First-principles data

Calculations on tetragonal V2RuB2 [P4/mbm] with r2SCAN + spin-orbit coupling yield an orbital moment of V for c-axis magnetisation of 0.003 μB and an orbital moment per V atom (M ∥ a) of 0.001 μB.
Calculations on orthorhombic TaFeRuPt [Pmmm] with r2SCAN + spin-orbit coupling yield an orbital magnetic moment of tantalum with spins along the b axis of -0.025 μB, an orbital moment per Ta atom (M ∥ a) of -0.025 μB and an orbital moment per Fe atom (M ∥ a) of 0.063 μB.
With r2SCAN + spin-orbit coupling, we obtain for VFeRhPd [P4mm] an orbital moment of V for c-axis magnetisation of -0.009 μB.
Calculations on hexagonal Hf2MnFe3 [P63/mmc] with r2SCAN + spin-orbit coupling yield an orbital moment of Fe for c-axis magnetisation of 0.043 μB.
Calculations on Fe2NiPt4Cu [P4mm] with r2SCAN + spin-orbit coupling yield an orbital moment of Ni for c-axis magnetisation of 0.056 μB.
With r2SCAN + spin-orbit coupling, we obtain for triclinic CrTiF6 [P-1] an orbital moment of Cr with magnetisation in the [0.39 1 −0.58] direction of -0.028 μB, an orbital moment of Ti with magnetisation in the [0.39 1 −0.58] direction of -0.018 μB, an orbital moment of Cr with magnetisation in the [1 −0.73 −0.47] direction of -0.027 μB and an orbital moment of Ti with magnetisation in the [1 −0.73 −0.47] direction of -0.007 μB.
With r2SCAN + spin-orbit coupling, we obtain for MnTa2Se6 [C2/m] an orbital magnetic moment of tantalum with spins along the b axis of -0.022 μB.
Calculations on BiCr2SbO8 [Cmmm] with r2SCAN + spin-orbit coupling yield an orbital moment of Cr for c-axis magnetisation of -0.034 μB.
Calculations on La3Fe2Ge2N3 [I4/mmm] with r2SCAN + spin-orbit coupling yield an orbital moment of Fe for c-axis magnetisation of 0.056 μB.
Calculations on CaCr2Al20 [Fd-3m] with r2SCAN + spin-orbit coupling yield an orbital moment per Cr atom (M ∥ a) of -0.008 μB.
Calculations on MnSiB [P21/m] with r2SCAN + spin-orbit coupling yield an orbital magnetic moment of manganese with spins along the b axis of 0.004 μB.
With r2SCAN + spin-orbit coupling, we obtain for Li2CrO2 [Immm] an orbital magnetic moment of chromium with spins along the b axis of -0.025 μB.
Calculations on hexagonal CoIr [P-6m2] with r2SCAN + spin-orbit coupling yield an orbital moment of Co for c-axis magnetisation of 0.112 μB.
Calculations on cubic Mo3Fe3C [Fd-3m] with r2SCAN + spin-orbit coupling yield an orbital moment per Mo atom (M ∥ a) of -0.003 μB.
With r2SCAN + spin-orbit coupling, we obtain for triclinic Al2CrS4 [P-1] an orbital moment of Cr with magnetisation in the [1 0.51 −0.35] direction of -0.027 μB.
With r2SCAN + spin-orbit coupling, we obtain for rhombohedral MgCr2HfS6 [R3] an orbital moment of Hf for c-axis magnetisation of -0.003 μB and an orbital moment per Hf atom (M ∥ a) of -0.003 μB.
Calculations on rhombohedral CoPd3 [R-3m] with r2SCAN + spin-orbit coupling yield an orbital moment of Co for c-axis magnetisation of 0.108 μB.
With r2SCAN + spin-orbit coupling, we obtain for orthorhombic Ti2Co2In [Immm] an orbital moment of Ti for c-axis magnetisation of -0.001 μB, an orbital moment of Co for c-axis magnetisation of 0.052 μB and an orbital moment per Co atom (M ∥ a) of 0.040 μB.
With r2SCAN + spin-orbit coupling, we obtain for tetragonal ScMnFeSi2 [I-4m2] an orbital moment of Sc for c-axis magnetisation of -0.002 μB.
Calculations on Cr2CoRu [Immm] with r2SCAN + spin-orbit coupling yield an orbital moment of Co for c-axis magnetisation of 0.072 μB and an orbital moment per Co atom (M ∥ a) of 0.066 μB.
Calculations on tetragonal TaFe9Al2 [P4/mmm] with r2SCAN + spin-orbit coupling yield an orbital moment per Ta atom (M ∥ a) of -0.052 μB.
Calculations on tetragonal V2MoMn [P4/mmm] with r2SCAN + spin-orbit coupling yield an orbital moment of V for c-axis magnetisation of -0.022 μB and an orbital moment per V atom (M ∥ a) of -0.024 μB.
With r2SCAN + spin-orbit coupling, we obtain for cubic Zr2TiV [Fm-3m] an orbital moment per Zr atom (M ∥ a) of -0.006 μB, an orbital moment per Ti atom (M ∥ a) of -0.024 μB and an orbital moment per V atom (M ∥ a) of -0.036 μB.
With r2SCAN + spin-orbit coupling, we obtain for Nb4Co2N [Fd-3m] an orbital moment per Co atom (M ∥ a) of 0.086 μB.
With r2SCAN + spin-orbit coupling, we obtain for cubic VCr [Pm-3m] an orbital moment per V atom (M ∥ a) of -0.011 μB and an orbital moment per Cr atom (M ∥ a) of -0.011 μB.
Calculations on LaCo2SnSb [P4/nmm] with r2SCAN + spin-orbit coupling yield an orbital moment of La for c-axis magnetisation of 0.000 μB.
With r2SCAN + spin-orbit coupling, we obtain for Fe2CoRh6 [Fmmm] an orbital magnetic moment of cobalt with spins along the b axis of 0.077 μB and an orbital moment of Co for c-axis magnetisation of 0.088 μB.
Calculations on rhombohedral Cs2RbVF6 [R-3m] with r2SCAN + spin-orbit coupling yield an orbital moment of V for c-axis magnetisation of -0.025 μB.
Calculations on monoclinic MnVO4 [C2/m] with r2SCAN + spin-orbit coupling yield an orbital moment of Mn with magnetisation in the [0.20 0 1] direction of -0.023 μB, an orbital moment of V with magnetisation in the [0.20 0 1] direction of -0.002 μB and an orbital magnetic moment of vanadium with spins along the b axis of -0.002 μB.
Calculations on tetragonal Mn6CoRh [P4/mmm] with r2SCAN + spin-orbit coupling yield an orbital moment of Co for c-axis magnetisation of 0.048 μB, an orbital moment of Rh for c-axis magnetisation of 0.019 μB and an orbital moment per Co atom (M ∥ a) of 0.048 μB.
With r2SCAN + spin-orbit coupling, we obtain for HfNiRhPd [Pmmm] an orbital moment per Hf atom (M ∥ a) of -0.005 μB and an orbital moment per Ni atom (M ∥ a) of 0.035 μB.
With r2SCAN + spin-orbit coupling, we obtain for rhombohedral Mg2Co3Sn [R-3m] an orbital moment of Co for c-axis magnetisation of 0.086 μB and an orbital moment per Co atom (M ∥ a) of 0.069 μB.